Computed values

V<sub>6</sub>Ni<sub>7</sub> (R-3m, no. 166) by r2SCAN + SOC -> theoretical limit of the magnetic energy product (BH)_max 16 kJ/m³, μ₀M_spin 0.29 T
TiNi<sub>5</sub>Pt<sub>6</sub> (C2/m, no. 12) by r2SCAN + SOC -> theoretical limit of the magnetic energy product (BH)_max 30 kJ/m³, μ₀M_spin 0.39 T